IrPtSi2 in Pmm2 by DFT-r2SCAN → unit cell volume (4 atoms) 56.77 Å³
BaSr4O5 in I4/mmm, No. 139 by r2SCAN+rVV10 → unit cell volume 357.2 Å³, number of formula units Z 2, volume per atom 17.86 Å³
Hf5ZrN3 in C2/m, No. 12 by DFT-r2SCAN → unit-cell volume (Z = 4) 557.6 Å³
Mn2PtAl in I4/mmm, No. 139 by DFT-r2SCAN → volume of the conventional unit cell (8 atoms) 117.7 Å³
Li5CuO2Te in P4/mmm, No. 123 by PET-MAD-S 1.6 (machine-learned potential) → unit cell volume (Z = 1) 129.7 Å³
RbScTe2 in P63/mmc by r2SCAN+rVV10 → cell volume 268.6 Å³, number of formula units Z 2
CsRb5OTe2 in Cm, No. 8 by DFT-PBEsol → unit cell volume 663.2 Å³, number of formula units Z 2
TlAg in Pm-3m, No. 221 by PBE+D3(BJ) → unit cell volume (2 atoms) 44.69 Å³, volume per atom 22.35 Å³
hocartite (Ag2FeSnS4) by SevenNet-0 (machine-learned potential) → conventional cell volume 370.0 Å³, number of atoms in the cell 16
Ge2ZrTiO8 in I-4, No. 82 by SevenNet-0+D3(BJ) (machine-learned potential) → conventional cell volume 243.5 Å³, number of formula units Z 2
Pt3Te4Se2 in R3, No. 146 by r2SCAN+D3(BJ) → unit cell volume (hexagonal axes) 632.6 Å³, number of atoms in the cell 27
NiPtSn2 in P-3m1, No. 164 by DFT-HSE06 → unit cell volume (4 atoms) 74.01 Å³
TlCu3O2 in I4/mmm, No. 139 by r2SCAN+U → volume of the unit cell 778.1 Å³, number of atoms in the cell 48
Ti6WAl5 in Cmmm, No. 65 by DFT-r2SCAN → unit cell volume 385.4 Å³, number of atoms in the cell 24, volume per atom 16.06 Å³
AgTaS3 in Pmn21, No. 31 by DFT-r2SCAN → unit cell volume (Z = 2) 184.5 Å³
CaZn in Cmcm by DFT-r2SCAN → unit cell volume 208.8 Å³, number of atoms in the cell 8, volume per atom 26.10 Å³
CoIn3 in P42/mnm, No. 136 by DFT-r2SCAN → unit cell volume 328.5 Å³, number of atoms in the cell 16, volume per atom 20.53 Å³
Sc6RuIr4 in Immm, No. 71 by MACE-MPA-0 (machine-learned potential) → conventional cell volume 397.1 Å³, number of formula units Z 2
FeCo2Si in Fm-3m, No. 225 by DFT-r2SCAN → cell volume (Z = 4) 175.6 Å³, volume per atom 10.98 Å³
GdYO2 in P63/mmc, No. 194 by DFT-r2SCAN → unit cell volume 146.6 Å³, number of atoms in the cell 8
Hf4InGeN2 in P-6m2, No. 187 by HSEsol → unit cell volume (8 atoms) 124.9 Å³
Tb4Co3Ga16 in P4/mmm by DFT-r2SCAN → volume of the conventional unit cell (23 atoms) 393.8 Å³
RbO3Cl in R3m, No. 160 by DFT-r2SCAN → cell volume V (hexagonal axes) 256.8 Å³, number of formula units Z 3
MnFeSiO4 in Pnma by r2SCAN+U+rVV10 → unit cell volume 312.8 Å³, number of formula units Z 4
Cs3Au2Cl in P4/mmm, No. 123 by DFT-PBEsol → unit-cell volume (Z = 1) 212.1 Å³
Cd4Hg2SeTe5 in Cm, No. 8 by Stillinger-Weber (force field) → unit cell volume 787.3 Å³, number of formula units Z 2
simple cubic bismuth by DFT-PBE → cell volume V 35.08 Å³, number of atoms in the cell 1, volume per atom 35.08 Å³
CrMoNi8 in P4/m, No. 83 by DFT-r2SCAN → volume of the unit cell 109.1 Å³, number of formula units Z 1
TiSeTe in P63mc, No. 186 by rVV10 → conventional cell volume 155.2 Å³, number of atoms in the cell 6
Cu8Ga7NbO16 in P1, No. 1 by DFT-r2SCAN → unit cell volume 383.4 Å³, number of formula units Z 1, volume per atom 11.98 Å³
V3Ag in Pm-3m, No. 221 by PET-OMAD-S (machine-learned potential) → unit cell volume (4 atoms) 55.65 Å³, volume per atom 13.91 Å³
Pt2Cu2InAl in P-6m2, No. 187 by PET-OMat-S (machine-learned potential) → volume of the unit cell 89.67 Å³, number of formula units Z 1